Computed values

FeLi4H6 [R-3c, #167] by DFT (r2SCAN) => unit cell volume (hexagonal axes) 505.6 Å³, number of formula units Z 6, volume per atom 7.660 Å³
platinum by DFT (PBE) => unit cell volume 62.48 Å³, number of atoms in the cell 4, volume per atom 15.62 Å³
VAg4 [C2/m] by DFT (PBEsol) => unit cell volume 162.8 Å³, number of atoms in the cell 10, volume per atom 16.28 Å³
Pd5Ba [P6/mmm, #191] by DFT (r2SCAN) => unit cell volume 116.0 Å³, number of atoms in the cell 6